Calculated properties

Q: What does r2SCAN meta-GGA give for Rb$_2$LiYbF$_6$ (rubidium lithium ytterbium fluoride) (space group No. 225)?
A: The energy above hull is 2 meV/atom, the cohesive energy is 4.52 eV/atom, the density is 5.07 g/cm³ and the formation energy with spin-orbit coupling is -3.496 eV/atom.

Q: What does r2SCAN+rVV10 give for TlPrP2Se6 (space group P21/c) (remark: 4f levels left out)?
A: The energy above hull is 0.0 meV/atom, the density is 5.50 g/cm³ and the formation energy with spin-orbit coupling is -0.775 eV/atom.

Task: estimate the r2SCAN+rVV10 result for Y$_7$CoCl$_{12}$ (yttrium cobalt chloride) (space group No. 148).
Answer: energy above hull 8 meV/atom, cohesive energy 4.78 eV/atom and density 3.39 g/cm³

Task: estimate the r2SCAN meta-GGA result for Ba$_2$GaRuO$_6$ (barium gallium ruthenium oxide) (space group No. 225).
Answer: energy above hull 8 meV/atom, cohesive energy 5.27 eV/atom and density 7.07 g/cm³